First-principles data

r2SCAN predicts that LiRh3Sn5 in Pbcm, no. 57 has an energy above hull of 0.0 meV/atom, a cohesive energy of 4.27 eV/atom, a states at Fermi level of 0.28 per eV per atom, an unenhanced Sommerfeld coefficient of 5.94 mJ/(mol K²), a density of 8.83 g/cm³ and a formation energy with spin-orbit coupling of -0.466 eV/atom.